Simulation summary

According to HSE06, SrAlPt₂Ga₄ in Amm2 (in the unit cell of SrMgPt₂Ga₄) has a density of states N(E) averaged over approximately EF ± 0.2 eV of 0.313 states/eV per atom.

According to LDA+SOC, BaLi3 in Pmmm has a density of states N(E) averaged over approximately EF ± 0.2 eV of 0.738 states/eV per atom and a mean carrier speed at the Fermi energy of 3.787 10⁵ m/s.